First-principles data

NiPdO2 (space group Pmmm, no. 47), temperature: 300 by Boltzmann equation in the hybrid HSE06 => κ_l,avg (HSE06, T = 300 K) 122.4 W/mK, phonon thermal conductivity κ_ph in the direction where it is lowest, from the Boltzmann equation with HSE06 at 300 K 104.48 W/mK, lattice thermal conductivity anisotropy ratio κ_max/κ_min at 300 K (BTE, HSE06) 1.27, average fractional linewidth Γ/ω at T = 300 K from the HSE06 phonon BTE 0.37 %, off-diagonal share of the lattice thermal conductivity at 300 K in an HSE06 BTE calculation 0.05 %